Computed values

Ta₆ZrC₇ (No. 71) by r²SCAN+rVV10 → cell volume (Z = 2) 315.9 Å³